PBEsol run on Nb in Fd-3m finished: lowest Γ-point phonon frequency excluding acoustic modes (imaginary reported as negative) = 119.8 cm⁻¹, orientation-averaged linear thermal expansion coefficient αL(300 K) = 5.934 ppm/K, Grüneisen coefficient at a temperature of 300 K = 1.474, isobaric heat capacity Cp at T = 300 K = 24.42 J/(mol K), 298.15 K entropy = 34.04 J/(mol K); vs experiment: Nb (Im-3m): heat capacity 24.5 J/(mol K) (298 K); Nb (bcc, Im-3m): linear thermal expansion coefficient 7.5 10⁻⁶/K, Grüneisen parameter 1.6, standard entropy 36.4 J/(mol K) (298.15 K)